DFT results

| Crystal | Space group | Method | Result |
|---|---|---|---|
| FeCoAl | P3m1 | DFT-PBEsol | unit-cell volume (Z = 2) 66.61 Å³ |
| FeRh₅ | P2/m | DFT-PBEsol | unit cell volume (6 atoms) 79.26 Å³ |